DFT results

Formula, Symmetry, Method, Calculated energy gap [eV]
ZrNbRe2, P4/mmm, DFT-HSE06, 0.00